Promethium at the gallium position (Pm_{Ga}) in Al2As3Ga (Cc, #9) (at the allowed chemical potentials that minimize its formation energy) was studied in r2SCAN with HSE06 band edges, where its formation energy with Fermi level at valence band top (charge +1) equals 2.78 eV, its formation energy with Fermi level at valence band top (charge 0) equals 2.56 eV, its formation energy with Fermi level at valence band top (charge -1) equals 4.87 eV and its formation energy with Fermi level at valence band top (charge -2) equals 7.43 eV.
the W(100)/1L InSe contact was studied in r2SCAN+rVV10 (remark: the sheet didn't stay whole), where its unrelaxed work of separation equals 5.108 J/m², its spacing equals 1.802 Å, its work function of the contact equals 4.231 eV and its change of vacuum level on adding the sheet equals 0.913 eV.
Within DFT-r2SCAN, hexagonal GaO3Y (P6_3cm, #185) (temp. 300 K) is found to have a lattice thermal conductivity of 11 W/(m K), an isotopically pure lattice thermal conductivity of 11 W/(m K), a lattice thermal conductivity in 100 nm grains of 5.8 W/(m K), a lattice thermal diffusivity of 4.3 mm²/s, an isochoric heat capacity of 2.63 MJ/(m³ K) and a heat capacity weighted anharmonic linewidth percent of frequency of 2.8.
CaMo2O4 (Pnma, #62) was studied in r2SCAN+U, where its electrons per atom (filled shells, Mo 4d) equals 4.1, its band centre from the valence band top (filled shells, Mo 4d) equals -2.93 eV, its electrons per atom (filled shells, O 2p) equals 5.1 and its band centre from the valence band top (filled shells, O 2p) equals -4.02 eV.